Simulation summary

formula, space group, functional, remark, result
CuAgCoBr4, I-4, DFT (r2SCAN), -, unit cell volume (Z = 2) 388.5 Å³
Co2PtTi, P4/mmm, DFT (r2SCAN), -, unit cell volume (Z = 1) 51.64 Å³; volume per atom 12.91 Å³
GaIn2N3, I-4m2, DFT (PBE), -, volume of the conventional unit cell (Z = 2) 175.0 Å³
Al7CdIr2Sr2, P2/m, hybrid DFT (HSE06), -, unit cell volume 245.8 Å³; number of atoms in the cell 12
Cu2MnNi8, C2/m, DFT (PBEsol), -, unit cell volume (Z = 2) 234.8 Å³
La2MgO4, Cmce, DFT (r2SCAN), -, unit cell volume 384.7 Å³; number of formula units Z 4; volume per atom 13.74 Å³
X2-O5Sc2Si, C2/c, r2SCAN+rVV10, -, unit cell volume 741.8 Å³; number of atoms in the cell 64; volume per atom 11.59 Å³
GeHg2S2Si, Pc, PET-OMAD-S (machine-learned potential), -, unit cell volume (12 atoms) 255.6 Å³
Ge2SSe, P21/m, DFT-LDA, -, unit cell volume (8 atoms) 163.1 Å³
GaLaMgPd2, I-4m2, TM, -, conventional cell volume 201.1 Å³; number of atoms in the cell 10; volume per atom 20.11 Å³
Au2MgSiTe4, I-42m, optB88-vdW, -, volume of the unit cell (16 atoms) 507.8 Å³; volume per atom 31.74 Å³
cubic F2Pb, -, rev-vdW-DF2, -, conventional cell volume 210.7 Å³; number of formula units Z 4
Ba3Fe2O9Pb, P-3m1, SevenNet-l3i5 (machine-learned potential), not the ground state, unit cell volume 212.8 Å³; number of atoms in the cell 15
Pd4NiAu, P4/mmm, MACE-MPA-0 (machine-learned potential), -, conventional cell volume 91.08 Å³; number of atoms in the cell 6
GeSi3Ta2Ti2, Pmm2, DFT (PBEsol), -, cell volume (8 atoms) 122.4 Å³
RuGa2, Fddd, "PET-OMATPES (a learned potential that was trained on r2SCAN), at its own relaxed structure and not DFT's", -, volume of the unit cell (24 atoms) 336.5 Å³; volume per atom 14.02 Å³
CrOF, Pmmn, r2SCAN+U+rVV10, -, unit cell volume 64.20 Å³; number of formula units Z 2; volume per atom 10.70 Å³
CHfNV, R3m, PET-MAD-S 1.6 (machine-learned potential), -, "conventional cell volume (hexagonal axes, 12 atoms) 124.9 Å³"
HfO6Pt2, P-31m, DFT (r2SCAN), -, unit cell volume 102.4 Å³; number of atoms in the cell 9; volume per atom 11.37 Å³
Al2GaN4Sc, Pm, DFT (PBEsol), -, unit cell volume (8 atoms) 92.63 Å³
Ba3O4Tl2, R-3m, DFT (r2SCAN), -, "unit cell volume (hexagonal axes, 27 atoms) 607.0 Å³; volume per atom 22.48 Å³"
cubic RbBH4, F-43m, r2SCAN+rVV10, -, volume of the conventional unit cell (Z = 4) 323.0 Å³; volume per atom 13.46 Å³
FeGaSi, F-43m, DFT (PBEsol), -, volume of the conventional unit cell (Z = 4) 164.5 Å³; volume per atom 13.71 Å³
ZrNb3Si4, Pm, DFT (PBE), -, cell volume (Z = 1) 128.3 Å³; volume per atom 16.04 Å³